Simulation summary

Formula  Symmetry  Theory  Result
potassium peroxide (K2O2)  Cmce  r2SCAN  phonon contribution to the entropy (T = 50 K) 9.6 J/(mol K); phonon contribution to the entropy (T = 100 K) 35.6 J/(mol K); phonon contribution to the entropy (T = 200 K) 82.8 J/(mol K); phonon contribution to the entropy (T = 298 K) 116.4 J/(mol K); phonon contribution to the entropy (T = 600 K) 180.8 J/(mol K); phonon contribution to the entropy (T = 1000 K) 230.8 J/(mol K)
Cu1 Rb1 S4 Y2  Cmcm  r2SCAN  heat capacity at 50 K and constant volume 56.0 J/(mol K); heat capacity at 100 K and constant volume 120.8 J/(mol K); heat capacity at 200 K and constant volume 171.2 J/(mol K); heat capacity at 298 K and constant volume 185.6 J/(mol K); heat capacity at 600 K and constant volume 196.0 J/(mol K); heat capacity at 1000 K and constant volume 198.4 J/(mol K)